Computed values

Li2TiCl6 (space group C2/m) / r2SCAN+rVV10 (remark: without LO-TO splitting) / highest zone-center phonon 387 cm⁻¹
YKTe2 (space group No. 166) / LDA / electron effective mass 0.43 electron masses
CsS2 (space group No. 139) / PBEsol / volume 33.0 Å³ per atom
ZnHgSe2 (space group No. 156) / PBEsol / shear modulus (Hill average) 18.91 GPa / Young's modulus (Hill average) 50.97 GPa / elastic constant C11 77.35 GPa / elastic constant C12 43.79 GPa / elastic constant C13 38.92 GPa / elastic constant C33 106.6 GPa
olivine-type MnLiAsO4 / HSE06 (remark: not the ground state) / calculated band gap 2.95 eV
Fe2RbF6 (space group No. 227) / r2SCAN+rVV10 / formation energy -2.71 eV per atom
AlTh2As (space group No. 59), spin-restricted / r²SCAN / volume 27.2 Å³ per atom
Cs3Ti4F16 (space group C2/m) / r²SCAN / volume 18.7 Å³ per atom
Ag4I3Br (space group Pm-3m) / r2SCAN+rVV10, averaged at 300 K / mean hole mass 0.49 mₑ
ScReAl (space group Imma) / PBEsol / magnetic moment 0.00 μB per atom
tetragonal InLiO2 / PBE+D3 / volume 11.2 Å³ per atom
LiBeP (space group P4/nmm) / GW (G₀W₀@PBE) / calculated band gap 2.00 eV
Ga (space group No. 64), pressurized to 5 GPa / PBEsol / lowest optical phonon at the zone centre (negative if imaginary) 78.48 cm⁻¹ / electron-phonon coupling constant λ 0.341 / electrons' mean free path at 300 K 16.36 nm; vs measured: Ga (Cmce) at ambient pressure: electron–phonon coupling constant = 0.4
Hf8Ge13Te3 (space group P-1) / r²SCAN / formation energy -0.56 eV per atom
NiAs-type MgTe / r2SCAN+rVV10 / density 4.85 g/cm³ / cohesive energy 3.17 eV/atom; vs measured: MgTe (phase not stated): cohesive energy = 132 kcal/mol, or 2.86 eV per atom (four-coordinate structure); MgTe (wurtzite, P63mc): density = 3.85 g/cm³
CaKP (space group No. 187) / HSEsol / calculated least direct gap 0.81 eV / density 1.82 g/cm³
Rb2P3 (space group No. 70) / r²SCAN / density 2.71 g/cm³ / energy above competing phases -49 meV/atom / cohesive energy 2.90 eV/atom
CdCl2 (space group Pnnm) / PBEsol / elastic Debye temperature 207.5 K
CrAsO4 (space group No. 109) / r2SCANh / band gap by r2SCANh 1.64 eV
Sn2GeSi (space group No. 115) / GFN1-xTB (tight binding) / lowest optical phonon at the zone centre (negative if imaginary) 19.29 cm⁻¹
Ga2EuO4 (space group No. 20) / r2SCAN+rVV10 / volume 14.5 Å³ per atom
TiNiGeSb (space group P4/nmm) / r2SCAN+rVV10 / formation energy -0.37 eV per atom
Bi2Ba4O (space group No. 139) / PBEsol / shear modulus (Hill average) 20.52 GPa / Young's modulus (Hill average) 51.79 GPa / elastic constant C11 73.67 GPa / elastic constant C12 19.44 GPa / elastic constant C13 20.29 GPa
α-MoB2 (space group No. 191) / PBEsol / density 7.546 g/cm³ / mean distance to the nearest neighbour 1.959 Å / lattice constant a 3.017 Å / lattice constant c 3.282 Å / mean distance from the Mo site to its 12 nearest neighbours 2.393 Å; vs measured: density = 7.9 g/cm³ (C32), a = 3.037, c = 3.058 Å (AlB2 type)